Task: estimate the optB88-vdW result for trigonal PdKO6Br in P312.
Answer: unit cell volume 132.3 Å³, number of formula units Z 1 and volume per atom 14.70 Å³